compound & space group & theory & result \\
\hline
RbHo(SeO$_4$)$_2$ & No. 147 & r2SCAN meta-GGA & conventional cell volume 212.3 Å³; number of formula units Z 1; volume per atom 17.69 Å³ \\
Rb2OsTaO6 & Fm-3m & r2SCAN meta-GGA & unit-cell volume (40 atoms) 506.8 Å³ \\